First-principles data

Q: What does r2SCAN+U give for K3CoO4 (I-42m)?
A: The mass density is 2.77 g/cc and the E_hull (compound itself excluded from the hull) is 111 meV atom⁻¹.

Task: estimate the r2SCAN+rVV10 result for Ru3ScSi2 (P6/mmm, no. 191).
Answer: mass density 7.32 g/cc, atomisation energy per atom 6.21 eV per atom and density of states at the Fermi level 0.63 per eV per atom